Calculated properties

According to r2SCAN+U, tetragonal manganese(II) tantalate (MnTa₂O₆) (No. 136) has an E_hull of 10 meV atom⁻¹, a density of 8.00 g/cm3 and a formation enthalpy with spin-orbit coupling of -2.989 eV atom⁻¹. Experiment gives MnTa2O6 (columbite, Pbcn) a density of 8.02 g/cm³ (X-ray density).
According to r²SCAN, cubic CaFrH₃ (No. 221) has an E_hull of 13 meV atom⁻¹, a density of 4.41 g/cm3 and a formation enthalpy with spin-orbit coupling of -0.475 eV atom⁻¹.
According to r²SCAN, Na2ZnB6O11 (C2/c) has an E_hull of 8 meV atom⁻¹, a cohesive energy per atom of 6.07 eV atom⁻¹ and a density of 2.79 g/cm3.
According to r²SCAN, orthorhombic cesium azidotetrazolate (CsCN₇) (No. 19) has an E_hull of 363 meV atom⁻¹, a cohesive energy per atom of 4.45 eV atom⁻¹ and a density of 2.76 g/cm3.